At the rVV10 level, Se$_3$SnTe$_3$Zr$_2$ (#8) shows a bulk elastic modulus of 29 GPa.